compound; space group; method; remark; volume of the unit cell [Å³]; number of formula units Z
Au₂Se₃ (gold selenide); No. 43; SevenNet-0 (machine-learned potential); doubtful: it relaxed to a cell whose proportions differ from the given one's by over 8%; 1043; 8
WMo₃Se₈ (tungsten molybdenum selenide); No. 187; rev-vdW-DF2; -; 246.7; 1